DFT results

## monoclinic Ge2SiF8 [C2/m, No. 12]
r2SCAN+rVV10 results
shortest Si–F distance: 1.69 Å
shortest Ge–F distance: 1.87 Å

## monoclinic Hf3Zr2Pt2 [C2/m, No. 12]
DFT (r2SCAN) results
shortest Hf–Pt distance: 2.68 Å
shortest Zr–Pt distance: 2.86 Å

## monoclinic La3Ni2Ag4 [C2/m, No. 12]
DFT (r2SCAN) results
shortest Ni–Ag distance: 2.64 Å
shortest La–Ni distance: 2.99 Å

## orthorhombic MgAg3Sn2 [Cmcm, No. 63]
DFT (r2SCAN) results
Ag–Ag nearest-neighbor distance: 2.82 Å
shortest Mg–Ag distance: 2.84 Å
shortest Ag–Sn distance: 2.90 Å

## hexagonal Al2(SeO3)3 (aluminium selenite) [P63/m, No. 176]
DFT (r2SCAN) results
shortest Se–O distance: 1.67 Å
shortest Al–O distance: 1.83 Å

## monoclinic La2Br5 [P21/m, No. 11]
r2SCAN+rVV10 results
shortest La–Br distance: 3.02 Å

## Cs6TlAs3 [P21/m]
r2SCAN+rVV10 results
shortest Tl–As distance: 2.64 Å
shortest Cs–As distance: 3.54 Å
Cs–Cs nearest-neighbor distance: 3.62 Å

## hexagonal FrYS2 [P63/mmc, No. 194]
r2SCAN+rVV10 results
shortest Y–S distance: 2.77 Å
shortest Fr–S distance: 3.52 Å